First-principles data

tetragonal perovskite BaTiO₃, Va_O center, crystallographic site 1b, atomic coordinates (0.5, 0.5, 0.04) by HSE06 (remark: further charges may be stable; By its imaginary polar vibration the perfect crystal would distort at 0 K, and these numbers are for the undistorted form) → ε(+/2+) − E_v 3.07 eV, E_c − ε(+/2+) 0.28 eV
tetragonal Cu₂BeSnS₄ in No. 121 by r2SCAN, of the electrons alone, at long wavelengths → linear birefringence 0.026, real part of the refractive index 2.975
cubic Sr₂Ir₂O₇ in No. 227 by r2SCAN → Ir magnetic moment 0.19 Bohr magnetons
Y3Sc2InN6 in Pmm2 by SevenNet-l3i5 (machine-learned potential) → Voigt–Reuss–Hill shear modulus 98.81 GPa, aggregate Young's modulus Y (VRH) 247.3 GPa, maximum phonon frequency at Γ (simulation cell) 567.9 1/cm, ΔE_mix vs. Pmmm YScN₂ and Pmmm YInN₂ 8.194 meV/atom, polycrystalline Poisson's ratio ν (Hill average) 0.251, longitudinal wave velocity of the polycrystalline aggregate 7.226 km/s
tetragonal Zr₂MoGa₂ in No. 127 by r2SCAN → imaginary part of the interband dielectric function at 3 eV 17, imaginary part of the interband dielectric function at 5 eV 8.0
β-AgI in P63mc by r2SCAN → Kurtz–Perry effective second-harmonic generation coefficient d_KP 2.39 pm/V, maximum second-order NLO coefficient d for co-polarized fundamental and SH waves 3.58 pm/V, Miller's delta 0.048 pm/V
CaCu5-type YFe₅ in No. 191 by r2SCAN → unscreened Drude ħω_p 4.27 eV, lowest principal unscreened plasma frequency 4.21 eV, lowest plasmon energy 8.50 eV, Q_LSP (−ε′/ε″) at 633 nm 0.14, solar absorptance at zero transmittance 41 %, VLT (10 nm film) 25 %
rhombohedral Mg₃Cd₄Se₇ in No. 160 by r2SCAN+SOC → electron effective mass 0.16 m₀
orthorhombic Y₃Au₂Zn₂Si₄ in No. 71 by r2SCAN → perceptual lightness L* 74, redness (a*) 1, CIELAB b* 1, C* (CIELAB color) 1
monoclinic Ag₂CO₃, n-type carriers by HSE06 with spin–orbit coupling → maximum PF/τ at 600 K 13 ×10¹⁰ W/(m K² s), maximum PF/τ at 900 K 23 ×10¹⁰ W/(m K² s)
monoclinic CrTi₄S₈ in No. 12 by r2SCAN → computed bandgap energy 0.00 eV
orthorhombic BaAuAl₂ in No. 63 by r2SCAN → formation energy per atom -0.57 eV per atom
tetragonal CrRh₈ in No. 139 by r2SCAN → electric field gradient V_zz at Cr -0.07 ×10²¹ V/m², η_Q(Cr) 0.00, magnitude of the Cr quadrupole coupling constant 0.237 MHz, highest zero-field quadrupole resonance frequency of the Cr nuclei 0.119 MHz
Fm-3m NbN(100) on P3121 Te(10-10) by r2SCAN+rVV10 (remark: this method failed a lab check: work of separation) → work of separation 1.52 J/m^2
rhombohedral Sr₃Y₄O₉ in No. 155 by r2SCAN+rVV10 → ρ 4.95 g cm⁻³, E_compound − E_competing phases 91 meV/atom, cohesive energy E_c 6.57 eV per atom
Fm-3m LaSe(100) on F-43m AlAs(110) by r2SCAN+rVV10 with HSE06 band edges (remark: this method failed a lab check: a barrier's change between two metals on one substrate) → barrier height Φ_Bn 0.76 eV, barrier height Φ_Bp 1.22 eV
β-Sn in I41/amd by r2SCAN → resistivity ρ_a at T = 300 K 9.2 μΩ·cm, c-axis resistivity at 300 K 16 μΩ·cm [measured: resistivity 9.9 μΩ cm (tetragonal, single crystal, in the basal plane, 293 K), resistivity 13.08 μΩ cm (white tin, single crystal, along c, 273 K)]
orthorhombic Ti₂NbPt₃ in No. 74 by r2SCAN → Fermi-level density of states 0.67 per eV per atom
tetragonal Na₄(BH₄)₃Br in No. 111 by r2SCAN+rVV10 → volume 10.4 A^3/atom
LiMn(HPO4)2 in P21212 by r2SCAN+U → electron effective mass 2.20 m₀
monoclinic RbIrHCl₆ in No. 6 by r2SCAN+rVV10 → separation of the two highest valence bands in the VBM spin channel 0.02 eV
orthorhombic Ra₂RhO₅ in No. 62 by r2SCAN → compression modulus 80 GPa
cubic Zn₄B₆O₁₂Te in No. 217 by r2SCAN → frequency of the strongest IR mode 858 1/cm, integrated IR intensity (strongest peak) 13214 km/mol, total IR intensity 21561 km/mol, highest LO frequency of the IR-active modes 1118 1/cm
monoclinic SrGa₂O₄ in No. 14, Hᵢ center by HSE06 → ε(-/+) − E_v 4.22 eV, E_c − ε(-/+) 0.71 eV